Computed values

According to DD-RSH-CAM, a vanadium atom occupying a copper lattice site in SrCuSbOSe2 in P2_1/m has a transition level below conduction band (+1/-1) of 0.48 eV. At the r2SCAN with HSE06 band edges level, Y(Zn) in ZnInGaO4 in R3m (remark: further charges may be stable) shows a transition level below conduction band (+1/0) of 0.03 eV. At the DFT-HSE06 level, B vacancy in Ba2Ca(BO3)2 in C2/m shows a transition level below conduction band (+2/+1) of 5.43 eV, a transition level above valence band (+1/-1) of 2.26 eV, a transition level below conduction band (+1/-1) of 3.63 eV, a transition level above valence band (-1/-3) of 2.94 eV and a transition level below conduction band (-1/-3) of 2.96 eV. At the r2SCAN with HSE06 band edges level, Va(V) in scheelite-type LuVO4 in I4_1/a (remark: further charges may be stable) shows a transition level below conduction band (+2/+1) of 2.63 eV, a transition level above valence band (+1/0) of 2.14 eV, a transition level below conduction band (+1/0) of 2.04 eV, a transition level above valence band (0/-1) of 2.48 eV and a transition level below conduction band (0/-1) of 1.69 eV. At the r2SCAN with HSE06 band edges level, Ca(Bi) in CaBi6V4O20 in P-1 (Wyckoff 2i, at 0.42 0.79 0.07 in direct coordinates) (remark: further charges may be stable) shows a transition level below conduction band (+1/-1) of 3.67 eV. At the DFT-HSE06 level, Mg vacancy in Ba3MgSb2O9 in P63/mmc (remark: further charges may be stable) shows a transition level below conduction band (+4/+2) of 4.58 eV, a transition level above valence band (+2/+1) of 0.60 eV, a transition level below conduction band (+2/+1) of 4.21 eV, a transition level above valence band (+1/-2) of 0.88 eV and a transition level below conduction band (+1/-2) of 3.94 eV. According to r2SCAN with HSE06 band edges, F(S) in Ruddlesden–Popper Nd2Ti2O5S2 (remark: further charges may be stable; 4f levels left out) has a transition level below conduction band (+1/0) of 0.00 eV. According to r2SCAN with HSE06 band edges, Li(Cd) in MgCd2ZnO4 in Imma (Wyckoff site 4a, x = 0, y = 0, z = 0) (remark: further charges may be stable) has a transition level below conduction band (+1/-1) of 1.75 eV. At the r2SCAN with HSE06 band edges level, F(O) in Ba4Sb6O19 in I23 (Wyckoff site 2a, x = 0, y = 0, z = 0) (remark: further charges may be stable) shows a transition level below conduction band (+1/0) of 0.05 eV. According to r2SCAN with HSE06 band edges, Cl on O's site in wurtzite ZnO in P63mc (remark: further charges may be stable) has a transition level below conduction band (+1/0) of 0.03 eV. At the DFT-HSE06 level, N(C) in MgB2C2 in Cmce (8e (0.25, 0.43, 0.25)) (remark: further charges may be stable) shows a transition level below conduction band (+1/0) of 0.05 eV. According to DFT-HSE06, Sc vacancy in Sc2WO6 in P42/mnm has a transition level below conduction band (+3/+2) of 3.46 eV and a transition level below conduction band (+2/+1) of 2.88 eV. According to r2SCAN with HSE06 band edges, C(N) in Hf2N2S in P-3m1 (remark: further charges may be stable) has a transition level below conduction band (+2/0) of 1.51 eV, a transition level above valence band (0/-1) of 0.41 eV and a transition level below conduction band (0/-1) of 1.35 eV. At the r2SCAN with HSE06 band edges level, Zr(i) in Hf3ZrO8 in P1 (remark: further charges may be stable) shows a transition level below conduction band (+1/0) of 1.75 eV.